Calculated properties

compound & space group & method & result \\
\hline
CaO & P6₃/mmc, No. 194 & rigid-ion Morse (force field) & volume of the unit cell (Z = 2) 54.98 Å³ \\
Ag5PSe4Br2 & Amm2 & r2SCAN+rVV10 & unit-cell volume 575.8 Å³; number of atoms in the cell 24 \\
Ba₂Cu₂Se₃ & Pbam, No. 55 & HSE06 & unit cell volume (56 atoms) 1467 Å³ \\
Ba₂EuO₃ & P3̄m1, No. 164 & r2SCAN+rVV10 & conventional cell volume 113.8 Å³; number of formula units Z 1 \\